Calculated properties

Hf-Zr-Mn compound HfZrMn₄ (space group #216), -1% uniaxial strain along [110] by PBEsol -> lowest zone-center optical phonon frequency (negative if imaginary) 131.6 1/cm
Cu₂B₂SeS₃ (space group #5) by HSE06 -> calculated minimum direct band gap 2.54 eV, calculated band gap with SOC 2.53 eV
magnesium zinc cadmium telluride (MgZnCd₂Te₄) (space group #8), -1.5% biaxial strain in the (010) plane by DD-r²SCANH -> calculated smallest direct gap 2.312 eV
Pd-Au-In compound Pd₄AuIn (space group #12) by LAK -> calculated Eg 0.00 eV
La2Cu3Zn (space group Fmmm) by r2SCAN -> dip position in the reflection spectrum 430 nm, reflectance at the dip 42 %
monoclinic K₂SnBr₆ by r²SCAN+rVV10 -> electron effective mass me* along the b direction 0.61 m0, electron effective mass at 8° from the normal to the ab plane 0.62 m0, conduction-band effective mass at 8° from the a axis 0.76 m0
Hf-Rh-Au-Al compound Hf₃RhAu₂Al₃ (space group #189) by r2SCAN -> dip position in the reflection spectrum 480 nm, reflectance at the dip 44 %
cubic GeV₄S₈ by r2SCAN -> average on-site harmonic force constant for germanium 206 N/m, average on-site harmonic force constant for vanadium 187 N/m, average on-site harmonic force constant for sulfur 149 N/m
barium vanadium oxide (BaV₈O₂₁) (space group #2), Va(Ba) defect by r²SCAN with HSE06 band edges (remark: further charges may be stable) -> zero-phonon line for hole capture in charge state +1 1.39 eV, classical barrier ΔEb for non-radiative hole capture in the +1 charge state 0.09 eV
rock-salt TiC (space group #225) by PBEsol -> formation enthalpy -0.91 eV per atom [measured: formation enthalpy -43.9 kcal/mol, or -0.952 eV/atom (cubic face-centered)]
β-ThCl₄ by r²SCAN+rVV10 -> formation enthalpy -2.58 eV per atom [measured: formation enthalpy -1186.2 kJ/mol (298 K)]
LiTlNpF6 (space group P-31c) by r²SCAN+U -> formation enthalpy -3.29 eV per atom